{"compound": "NiScTi", "space_group": "Pnma, no. 62", "method": "PET-OMat-S (machine-learned potential)", "polycrystalline shear modulus in the Voigt-Reuss-Hill approximation [GPa]": 37.17, "E_VRH [GPa]": 99.26, "Poisson's ratio (Hill)": 0.335, "polycrystalline P-wave velocity [km/s]": 5.493, "polycrystalline shear wave velocity [km/s]": 2.735, "elastic Debye temperature θD [K]": 356.2}
{"compound": "Fe₆NiPt₅", "space_group": "Immm, no. 71", "method": "EAM (force field)", "polycrystalline shear modulus in the Voigt-Reuss-Hill approximation [GPa]": 49.09, "E_VRH [GPa]": 135.8, "Poisson's ratio (Hill)": 0.383, "polycrystalline P-wave velocity [km/s]": 4.131, "polycrystalline shear wave velocity [km/s]": 1.799, "elastic Debye temperature θD [K]": 260.7}